| crystal | space group | functional | result |
|---|---|---|---|
| monoclinic O4 Ta1 V1 | P2/c | r2SCAN+U | mean phonon frequency (Ta) 175 cm-1; mean phonon frequency (V) 287 cm-1; mean phonon frequency (O) 463 cm-1 |
| monoclinic potassium lutetium double phosphate | P2_1/m | r²SCAN | mean phonon frequency (K) 135 cm-1; mean phonon frequency (Lu) 134 cm-1; mean phonon frequency (P) 644 cm-1; mean phonon frequency (O) 480 cm-1 |
| monoclinic Co1 F5 Sr1 | C2/c | r2SCAN+U | mean phonon frequency (Sr) 146 cm-1; mean phonon frequency (Co) 282 cm-1; mean phonon frequency (F) 271 cm-1 |
| tetragonal ordered CuIn0.5Al0.5Te2 | I-42m | r2SCAN+rVV10 | mean phonon frequency (Cu) 125 cm-1; mean phonon frequency (In) 116 cm-1; mean phonon frequency (Al) 279 cm-1; mean phonon frequency (Te) 116 cm-1 |
| alpha-ThC2 | C2/c | r²SCAN | mean phonon frequency (Th) 100 cm-1; mean phonon frequency (C) 568 cm-1 |
| monoclinic B13 N2 | C2/m | r²SCAN | mean phonon frequency (B) 725 cm-1; mean phonon frequency (N) 740 cm-1 |
| cubic lithium iodide | - | r2SCAN+rVV10 | mean phonon frequency (Li) 187 cm-1; mean phonon frequency (I) 66 cm-1 |
| monoclinic Ag1 Au1 Se4 | P2/c | r²SCAN | mean phonon frequency 128 cm-1; Debye temperature of the mean phonon frequency 246 K; widest phonon gap 7 cm-1; zero point energy 23.8 meV/atom; isochoric specific heat at 298 K 0.232 J/(g K) |